r2SCAN predicts that K2CaMgF6 [P4/mmm] has a mean Bader charge on potassium atoms of 0.90 e, a mean Bader charge on calcium atoms of 1.65 e, a mean Bader charge on magnesium atoms of 1.79 e and a mean Bader charge on fluorine atoms of -0.87 e.
r²SCAN+rVV10 predicts that C8H6N4 [P-1] has a mean Bader charge on carbon atoms of 0.27 e, a mean Bader charge on hydrogen atoms of 0.11 e and a mean Bader charge on nitrogen atoms of -0.71 e.
r2SCAN gives Cu3Y3Zn8 [Immm] a mean Bader charge on yttrium atoms of 1.64 e, a mean Bader charge on copper atoms of -0.38 e and a mean Bader charge on zinc atoms of -0.47 e.
r2SCAN gives Ca2Ni2Zn3 [C2/m] a mean Bader charge on calcium atoms of 1.32 e, a mean Bader charge on nickel atoms of -0.81 e and a mean Bader charge on zinc atoms of -0.34 e.
r2SCAN predicts that NbW2 [I4/mmm] has a mean Bader charge on niobium atoms of 0.73 e and a mean Bader charge on tungsten atoms of -0.37 e.
r²SCAN+U gives Br7In3Np [Cm] a mean Bader charge on indium atoms of 0.76 e, a mean Bader charge on neptunium atoms of 2.16 e and a mean Bader charge on bromine atoms of -0.64 e.
r2SCAN predicts that CuIn3Pt2Y3 [P-62m] has a mean Bader charge on yttrium atoms of 1.72 e, a mean Bader charge on platinum atoms of -1.89 e, a mean Bader charge on copper atoms of -0.75 e and a mean Bader charge on indium atoms of -0.21 e.
r2SCAN predicts that BaCoGe2 [Cmcm] has a mean Bader charge on barium atoms of 1.22 e, a mean Bader charge on cobalt atoms of -0.08 e and a mean Bader charge on germanium atoms of -0.57 e.
r2SCAN predicts that P2RhZr6 [P-62m] has a mean Bader charge on zirconium atoms of 1.04 e, a mean Bader charge on rhodium atoms of -2.32 e and a mean Bader charge on phosphorus atoms of -1.97 e.
r²SCAN+rVV10 gives La4S2SbTe [Imma] a mean Bader charge on lanthanum atoms of 1.54 e, a mean Bader charge on antimony atoms of -1.66 e, a mean Bader charge on tellurium atoms of -1.37 e and a mean Bader charge on sulfur atoms of -1.57 e.
r2SCAN gives B4Pu [P4/mbm] a mean Bader charge on plutonium atoms of 1.54 e and a mean Bader charge on boron atoms of -0.39 e.
r2SCAN predicts that ZrPtAu [I4mm] has a mean Bader charge on zirconium atoms of 1.89 e, a mean Bader charge on platinum atoms of -1.08 e and a mean Bader charge on gold atoms of -0.81 e.
r2SCAN gives MgNNi2Rh [P4/mmm] a mean Bader charge on magnesium atoms of 1.60 e, a mean Bader charge on nickel atoms of 0.07 e, a mean Bader charge on rhodium atoms of -0.55 e and a mean Bader charge on nitrogen atoms of -1.19 e.
r²SCAN+rVV10 gives CsAs2Te [P21/m] a mean Bader charge on cesium atoms of 0.76 e, a mean Bader charge on arsenic atoms of -0.07 e and a mean Bader charge on tellurium atoms of -0.62 e.
r2SCAN gives Mg3Sn2O7 [Cmc21] a mean Bader charge on magnesium atoms of 1.76 e, a mean Bader charge on tin atoms of 2.56 e and a mean Bader charge on oxygen atoms of -1.48 e.
r²SCAN+rVV10 predicts that Cs3NaS6Th2 [C2/m] has a mean Bader charge on cesium atoms of 0.79 e, a mean Bader charge on sodium atoms of 0.87 e, a mean Bader charge on thorium atoms of 2.38 e and a mean Bader charge on sulfur atoms of -1.33 e.